* non-crystalline (La₂O₃)₀.₀₆₆(Nb₂O₅)₀.₀₃₅(B₂O₃)₀.₁₉₄(SiO₂)₀.₀₈₁(MgO)₀.₆₂₄: r2SCAN+rVV10 (remark: a learned potential made the glass) Cahill-Pohl minimum thermal conductivity at 300 K 1.2 W/(m K), Cahill-Pohl minimum thermal conductivity at high temperature 1.4 W/(m K), longitudinal speed of sound 6.15 km/s, transverse speed of sound 3.17 km/s
* non-crystalline Zr₀.₇₆La₀.₁₆Hf₀.₀₈O₁.₉₂: r2SCAN+rVV10 (remark: a learned potential made the glass) Cahill-Pohl minimum thermal conductivity at 300 K 0.98 W/(m K), Cahill-Pohl minimum thermal conductivity at high temperature 1.1 W/(m K), longitudinal speed of sound 5.47 km/s, transverse speed of sound 2.84 km/s